First-principles data

Q: What does PET-OMAD-S (machine-learned potential) give for C₂CdN₂S₂ in C2/c?
A: The bulk modulus is 10 GPa.

Q: What does r²SCAN+SOC give for In₂Ti₃Zn in P4/mmm?
A: The density of states within about 0.4 eV of the Fermi level is 0.859 states/eV per atom.

Q: What does r2SCAN meta-GGA give for Au₃CaNi₂ in P6/mmm (using the BaAu₃Ni₂ cell parameters)?
A: The spin polarisation near the Fermi level is -43.46 %, the shear modulus (Hill average) is 32.92 GPa, the Young's modulus (Hill average) is 87.27 GPa, the elastic constant C11 is 104.5 GPa, the elastic constant C12 is 59.79 GPa and the elastic constant C13 is 68.93 GPa.

Q: What does HSE06 hybrid DFT give for Al₂GaHf in I4/mmm (remark: without LO-TO splitting)?
A: The highest zone-center phonon is 308 cm⁻¹.

Task: estimate the r²SCAN+rVV10 result for Br₂Pa₂S in R3̄m.
Answer: sizes of spin moments (with spin-orbit coupling, Pa) 0.82 μB

Task: estimate the r2SCAN meta-GGA result for Ag₃Au₂Mg in R32.
Answer: absorption of a small sphere in water (400 to 700 nm) 33 μm²/μm³ and absorption of a small sphere in water (700 to 1350 nm) 1.8 μm²/μm³

Task: estimate the rigid-ion Morse (force field) result for CaO₄Zn₃ in R3̄m.
Answer: bulk modulus 163 GPa

Q: What does r2SCAN meta-GGA give for Ta5GaGe2 in I4/mcm?
A: The quadrupole coupling size (Ge) is 43.0 MHz and the highest NQR line (Ge) is 7.09 MHz.

Task: estimate the r²SCAN with spin–orbit coupling result for CuSc5Te8 in F-43m.
Answer: valence split off energy 0.53 eV, valence spin splitting 0.00 meV and conduction spin splitting 0.00 meV

Task: estimate the r2SCAN meta-GGA result for Cu₄KSe₃ in P4/mmm.
Answer: permittivity at 633 nm (ε1) 5.3 and permittivity at 633 nm (ε2) 2.1

Q: What does r²SCAN+rVV10 give for SrCaCu2 in R3m?
A: The width of hyperbolic range is 0.00 eV and the mean interband ε2 from 800 to 2500 nm is 28.

Q: What does r2SCAN meta-GGA give for La₂Ru₃Si in R3̄m?
A: The reflectance (450 nm) is 50 %, the reflectance (550 nm) is 56 %, the reflectance (633 nm) is 61 % and the reflectance (650 nm) is 63 %.